Calculated properties

Formula & Space group & Method & Remark & Result \\
\hline
Sc$_{3}$Os$_{2}$Al & P4/mmm & r2SCAN & - & net magnetic moment 0.00 μB/formula unit \\
Li$_{4}$CaMo$_{3}$O$_{12}$ & P2/c & r2SCAN & - & total magnetic moment per formula unit 0.00 μB \\
Fe$_{5}$Be$_{6}$Zn$_{2}$ & R$\bar{3}$m & PBEsol & the magnetic order is undecided & magnetic moment per formula unit 8.29 μB \\
Hf$_{12}$Mo$_{4}$N$_{15}$ & P4/mmm & r2SCAN & the magnetic order is undecided & magnetic moment per formula unit 0.00 μB \\
TlPbBr$_{3}$ & R$\bar{3}$ & r2SCAN+rVV10 & - & magnetic moment per formula unit 0.00 μB \\
In$_{4}$Hf$_{3}$O$_{12}$ & P$\bar{1}$ & HSE06 & - & magnetic moment 0.00 μB/formula unit \\
Ba$_{2}$TiS$_{4}$ & Pnma & r2SCAN & - & total magnetic moment 0.00 μB per formula unit \\
Ni$_{3}$Au$_{5}$ & Cmmm & r2SCAN & - & total spin moment per formula unit 0.00 μB \\
Mg2CoTa2O8 & C2/c & r2SCAN+U & the magnetic order is undecided & magnetic moment 3.00 μB per formula unit \\
FeTiI$_{4}$ & P$\bar{3}$m1 & r2SCAN+U+rVV10 & - & magnetic moment per formula unit 0.00 μB \\
Cs4CdZnO4 & P21212 & r2SCAN & - & total spin moment per formula unit 0.00 μB \\
Ba$_{2}$SrCu$_{3}$O$_{6}$ & P4/mmm & r2SCAN+U & - & net moment per formula unit 0.00 μB \\